Calculated properties

formula	symmetry	method	result
Mg2Rh5AuB2	P4/mbm	r2SCAN	Rh 4d PDOS at E_F (states/eV/Rh atom) 0.58; Au 5d PDOS at E_F (states/eV/Au atom) 0.24; B 2p PDOS at E_F (states/eV/B atom) 0.14
CsCl-type RhIn	-	r2SCAN	Rh 4d PDOS at E_F (states/eV/Rh atom) 0.92; In 5s PDOS at E_F (states/eV/In atom) 0.020; In 5p PDOS at E_F (states/eV/In atom) 0.27
Sr2PdPt3Ga4	P-4m2	r2SCAN	Sr 4d PDOS at E_F (states/eV/Sr atom) 0.39; Pd 4d PDOS at E_F (states/eV/Pd atom) 0.29; Pt 5d PDOS at E_F (states/eV/Pt atom) 0.30; Ga 4s PDOS at E_F (states/eV/Ga atom) 0.073; Ga 4p PDOS at E_F (states/eV/Ga atom) 0.48
NbMn2Rh3	Cmmm	r2SCAN	Nb 4d PDOS at E_F (states/eV/Nb atom) 0.80; Mn 3d PDOS at E_F (states/eV/Mn atom) 0.17; Rh 4d PDOS at E_F (states/eV/Rh atom) 0.37
Ca7Pd3	P63mc	r2SCAN	Ca 3d PDOS at E_F (states/eV/Ca atom) 0.48; Pd 4d PDOS at E_F (states/eV/Pd atom) 0.071
Mg10Ag3Ga3	P-62m	r2SCAN	Ag 4d PDOS at E_F (states/eV/Ag atom) 0.021; Ga 4s PDOS at E_F (states/eV/Ga atom) 0.047; Ga 4p PDOS at E_F (states/eV/Ga atom) 0.54
Fe2RuGe	Pmmm	r2SCAN	Fe 3d PDOS at E_F (states/eV/Fe atom) 0.48; Ru 4d PDOS at E_F (states/eV/Ru atom) 0.58; Ge 4s PDOS at E_F (states/eV/Ge atom) 0.029; Ge 4p PDOS at E_F (states/eV/Ge atom) 0.18
Y6NiTe2	P-62m	r2SCAN+rVV10	Y 4d PDOS at E_F (states/eV/Y atom) 0.83; Ni 3d PDOS at E_F (states/eV/Ni atom) 0.32; Te 5s PDOS at E_F (states/eV/Te atom) 0.005; Te 5p PDOS at E_F (states/eV/Te atom) 0.046
SnGe5Te7	Cmc2_1	r2SCAN+rVV10	Sn 5s PDOS at E_F (states/eV/Sn atom) 0.19; Sn 5p PDOS at E_F (states/eV/Sn atom) 0.14; Ge 4s PDOS at E_F (states/eV/Ge atom) 0.26; Ge 4p PDOS at E_F (states/eV/Ge atom) 0.11; Te 5s PDOS at E_F (states/eV/Te atom) 0.012; Te 5p PDOS at E_F (states/eV/Te atom) 0.63
Y4As3S	I4/mmm	r2SCAN	Y 4d PDOS at E_F (states/eV/Y atom) 0.34; As 4s PDOS at E_F (states/eV/As atom) 0.002; As 4p PDOS at E_F (states/eV/As atom) 0.068; S 3p PDOS at E_F (states/eV/S atom) 0.039
MnAu5	P-62m	r2SCAN	Mn 3d PDOS at E_F (states/eV/Mn atom) 0.28; Au 5d PDOS at E_F (states/eV/Au atom) 0.072
Tl5Sn3Br12	P-62m	r2SCAN+rVV10	Tl 6s PDOS at E_F (states/eV/Tl atom) 0.011; Tl 6p PDOS at E_F (states/eV/Tl atom) 0.013; Sn 5s PDOS at E_F (states/eV/Sn atom) 0.78; Sn 5p PDOS at E_F (states/eV/Sn atom) 0.006; Br 4p PDOS at E_F (states/eV/Br atom) 0.43